## CsKWO2F4 (space group Cm)
DFT (PBEsol) results
remark: doubtful
me*: 6.23 m₀

## SnGe2SiO8 (space group P-4)
DFT (r2SCAN) results
me*: 0.59 m₀

## Ga3AsS3 (space group Cm)
DFT (r2SCAN) results
me*: 0.20 m₀

## HgZn7S7Se (space group P3m1)
rMS-RPBEl results
me*: 0.16 m₀

## Sn3Cl8 (space group P21/c)
DFT (r2SCAN) results
me*: 2.59 m₀

## MnC18N5H16O4 (space group P-1), +4.5% uniaxial strain along [001], other dimensions held
mBEEF results
remark: doubtful
me*: 3.24 m₀

## C2ClNO (space group P-1)
MGGAC results
remark: doubtful
me*: 4.54 m₀

## K2NaSbS2Se2 (space group Fmm2)
DFT (PBEsol) results
me*: 0.70 m₀

## La3OsO7 (space group Cmcm)
DFT (r2SCAN) results
me*: 1.30 m₀

## MnHfSe3 (space group Ama2)
r²SCAN+rVV10 results
me*: 0.78 m₀

## K3TeF (space group Pm-3m)
DFT (r2SCAN) results
me*: 0.29 m₀

## In3Ga3P2As4 (space group Pm)
r²SCAN+D4 results
me*: 0.05 m₀

## LiLa2CuO2S2 (space group P-4m2)
DFT (r2SCAN) results
remark: doubtful
me*: 0.65 m₀

## Na3PuV2Se6 (space group C2/m)
DFT (r2SCAN) results
me*: 13.00 m₀

## Rb2Ag2F7 (space group P-1)
DFT (r2SCAN) results
me*: 14.00 m₀

## TlRuO4Cl (space group C2/m)
r²SCAN+rVV10 results
me*: 4.30 m₀

## Ca2SCl2 (space group P-3m1)
HISS results
me*: 0.63 m₀

## Ca4Nb2O9 (space group P21/c)
DFT (r2SCAN) results
me*: 1.80 m₀

## BaBiSe2F (space group P4/nmm)
AM05 results
me*: 0.15 m₀

## KMnCl3 (space group Pnma)
r²SCAN+U results
me*: 2.10 m₀

## MnHfF6 (space group R-3)
hybrid DFT (HSE06) results
me*: 0.61 m₀

## ZnMnF4 (space group C2/c)
r²SCAN+U results
me*: 0.49 m₀

## MgCu2SnTeSe3 (space group Cm)
AK13 results
me*: 0.19 m₀

## Cs2TiI6 (space group Fm-3m)
r²SCAN+rVV10 results
me*: 2.00 m₀